Q: What does r²SCAN give for Ba$_4$CaNb$_3$O$_{12}$ (space group Im-3m)?
A: The mean Bader atomic volume of barium is 22.3 Å3, the mean Bader atomic volume of calcium is 10.3 Å3, the mean Bader atomic volume of niobium is 9.3 Å3 and the mean Bader atomic volume of oxygen is 13.4 Å3.

Task: estimate the r2SCAN+U+rVV10 result for vivianite-type Ni$_3$(PO$_4$)$_2$·8H$_2$O.
Answer: mean Bader atomic volume of nickel 8.8 Å3, mean Bader atomic volume of hydrogen 1.6 Å3, mean Bader atomic volume of phosphorus 2.8 Å3 and mean Bader atomic volume of oxygen 14.1 Å3

Q: What does r²SCAN give for Y$_7$In (space group Fm-3m)?
A: The mean Bader atomic volume of yttrium is 27.9 Å3 and the mean Bader atomic volume of indium is 48.0 Å3.

Q: What does r²SCAN give for LaCu$_4$Ga$_8$ (space group I4/mmm)?
A: The mean Bader atomic volume of lanthanum is 21.0 Å3, the mean Bader atomic volume of copper is 13.6 Å3 and the mean Bader atomic volume of gallium is 16.2 Å3.

Q: What does r2SCAN+U+rVV10 give for RbSrVBr$_6$ (space group P-31c)?
A: The mean Bader atomic volume of rubidium is 29.1 Å3, the mean Bader atomic volume of strontium is 19.9 Å3, the mean Bader atomic volume of vanadium is 10.4 Å3 and the mean Bader atomic volume of bromine is 42.2 Å3.

Task: estimate the r²SCAN result for ordered Ta$_{0.75}$Nb$_{0.25}$Mn$_2$ (space group P3m1).
Answer: mean Bader atomic volume of tantalum 16.7 Å3, mean Bader atomic volume of niobium 15.7 Å3 and mean Bader atomic volume of manganese 13.3 Å3

Q: What does r²SCAN give for Fe$_2$TiGe (space group P4/mmm)?
A: The mean Bader atomic volume of iron is 13.3 Å3, the mean Bader atomic volume of titanium is 9.8 Å3 and the mean Bader atomic volume of germanium is 17.7 Å3.

Task: estimate the r²SCAN result for NiGa (space group C2/m).
Answer: mean Bader atomic volume of nickel 12.2 Å3 and mean Bader atomic volume of gallium 13.3 Å3